Within r²SCAN, YNbN2 (R3m) is found to have a degree of cancellation of the positive thermal expansivity contribution by negative-γ phonon modes at T = 300 K (r2SCAN meta-GGA) of 0.00 % and a mean linear thermal expansion coefficient at 300 K within the full quasi-harmonic approximation (r2SCAN) of 5.6 ×10⁻⁶ K⁻¹.